Computed values

Within GGA-PBEsol, Nb₃Pt₂Al₇ [Fmmm] is found to have a cell volume V of 750.1 Å³ and a number of atoms in the cell of 48.
Within rev-vdW-DF2, ordered TiS₁.₅Se₀.₅ [Pm] is found to have a cell volume V (6 atoms) of 117.0 Å³.
Within GGA-PBE, GeSiN2O [Cc] is found to have a cell volume V of 263.6 Å³, a number of formula units Z of 4 and a volume per atom of 13.18 Å³.
Ba₄RhAsBr₂ [P2/m] was studied in r2SCAN+D3(BJ), where its cell volume V (Z = 1) equals 290.4 Å³.
CdZnGeO₄ [P2/m] was studied in r²SCAN, where its cell volume V equals 150.3 Å³, its number of atoms in the cell equals 14 and its volume per atom equals 10.74 Å³.
Within r²SCAN, TaMo₃CN₃ [P3m1] is found to have a cell volume V (Z = 1) of 82.28 Å³.
Within r2SCAN, at 300 K with vibrations, ZnWO4 [P2/c] is found to have a cell volume V of 133.0 Å³, a number of atoms in the cell of 12 and a volume per atom of 11.08 Å³.
Within GGA-PBEsol, FeRhAg [P4/nmm] (remark: not the ground state) is found to have a cell volume V (Z = 2) of 83.44 Å³ and a volume per atom of 13.91 Å³.
Within optB88-vdW, InAl₂P₃ [Cc] is found to have a cell volume V (Z = 4) of 541.4 Å³.
Within GGA-PBEsol, Zn₄SSe₂Te [R3m] is found to have a cell volume V (hexagonal axes, 24 atoms) of 549.0 Å³.
Within rigid-ion Morse (force field), SiO₂ [Pna2₁] (remark: doubtful) is found to have a cell volume V (12 atoms) of 181.7 Å³.
MnTe₂ [P3̄m1] was studied in BEEF-vdW, where its cell volume V equals 82.36 Å³ and its number of formula units Z equals 1.
Within r2SCAN+D3(BJ)-ATM, Cs₂TeI₄ [I4/mmm] is found to have a cell volume V of 727.8 Å³ and a number of atoms in the cell of 14.
NaAlHfPbO₆ [R3] was studied in HSE, where its cell volume V (hexagonal axes) equals 354.3 Å³ and its number of formula units Z equals 3.
Within HSE, NaLi2LuP2 [P-3m1] is found to have a cell volume V (Z = 1) of 103.4 Å³.
Ca₃Hf₃Sb₂P₄ [P1̄] was studied in r²SCAN, where its cell volume V (12 atoms) equals 278.2 Å³.